Calculated properties

Pt4Pd5Ge4 [#87] was studied in DFT-PBEsol, where its cell volume (Z = 2) equals 388.5 Å³ and its volume per atom equals 14.94 Å³.

wurtzite indium antimonide [#186] was studied in PBE0, where its cell volume (Z = 2) equals 139.3 Å³ and its volume per atom equals 34.83 Å³.